Computed values

| crystal | space group | system | theory | remark | result |
|---|---|---|---|---|---|
| ordered CuInTe1.5S0.5(110) | C2 | Te-terminated, with In beneath, from the bulk band edges | HSE06 | - | surface electron affinity (EA) 4.3 eV |
| Cu2Sc2O5(001) | Pna2_1 | terminated by a half-occupied layer of O, with Cu beneath, from the bulk band edges | HSE06 | - | surface electron affinity (EA) 3.5 eV |
| Sr2SiO4(001) | Fddd | terminated by 2 O, with Sr2Si beneath, from the bulk band edges | r²SCAN | - | surface electron affinity (EA) 1.7 eV |
| hexagonal SmH3(0001) | P-3c1 | terminated by 3 H, with H beneath, from the bulk band edges | HSE06 | 4f levels left out | surface electron affinity (EA) 4.3 eV |
| ordered Mg0.5Zn0.5SiO3(001) | C2/c | 5.0 Å thick layer | N12 | - | surface electron affinity (EA) 2.8 eV |
| CoC2O4·2H2O(001) | C2/c | terminated by 2 O, with CH2, pattern: 1 of 2 that end so beneath, from the bulk band edges | HSE06 | - | surface electron affinity (EA) 4.2 eV |
| 3R-AgAlO2(01-12) | - | O-terminated, with AgAl beneath, from the bulk band edges | HSE06 | - | surface electron affinity (EA) 3.4 eV |
| AlSe | - | two-dimensional (2D) nanosheet, ε_biax = +2% in plane | HSE06@PBE | - | electron affinity (EA) 3.6 eV |
| Hf2N2Se(100) | Immm | 3.6 Å thick layer | GGA-PBEsol | - | surface electron affinity (EA) 3.6 eV |
| ZnMnAl4Se8(110) | P-4 | terminated by MnAlSe2 (out of ZnMnAl2Se4), with Al2Se4 beneath, from the bulk band edges | HSE06 | - | surface electron affinity (EA) 3.8 eV |
| Hf2TiSnS8 | C2/m | two-dimensional (2D) nanosheet, 2 monolayers | MVS | - | surface electron affinity (EA) 5.9 eV |
| arsenopyrite FeAsS(100) | - | S-terminated, with Fe beneath, from the bulk band edges | HSE06 | - | surface electron affinity (EA) 4.9 eV |
| ordered GeS0.25Se0.75 | - | two-dimensional (2D) nanosheet | HSE06 | - | electron affinity (EA) 3.2 eV |
| Ag2Ti2P2S11(101) | Pnma | terminated by 2 S, with AgS beneath, from the bulk band edges | r2SCAN+rVV10 | - | surface electron affinity (EA) 5.0 eV |
| Zn3MoN4(110) | Pmn2_1 | Zn-terminated, with N and Zn beneath, from the bulk band edges | HSE06 | - | surface electron affinity (EA) 2.7 eV |
| Fe2(SeO4)3(001) | P2_1/c | O-terminated, with O and 2 O beneath, from the bulk band edges | r2SCAN+U | - | surface electron affinity (EA) 6.3 eV |